rev-vdW-DF2 run on Al₃B₃N₅P (Amm2) finished: unit cell volume = 274.3 Å³, number of formula units Z = 2
PET-MAD-S 1.6 (machine-learned potential) run on Sc₂HfTiIr₃ (Cm) finished: unit cell volume = 256.3 Å³, number of formula units Z = 2, volume per atom = 18.31 Å³
r2SCAN+rVV10 run on RbSnTe₂ (I4/mcm) finished: unit cell volume (Z = 4) = 578.1 Å³
r²SCAN run on CaMg₂Se₂S (Imm2) finished: unit cell volume = 257.9 Å³, number of formula units Z = 2
r²SCAN run on AuIn₄AlSe₈ (P4̄2m) finished: unit cell volume = 394.4 Å³, number of formula units Z = 1
GGA-PBE run on ZrTa₂Co₃B₅ (P6₃/mmc) finished: unit cell volume = 251.9 Å³, number of atoms in the cell = 22
GGA-PBEsol run on Sb₂Ge₂O₇ (C2/m) finished: unit cell volume = 293.3 Å³, number of formula units Z = 2
vdW-DF2 run on hcp Sc (P63/mmc) finished: unit cell volume = 50.15 Å³, number of atoms in the cell = 2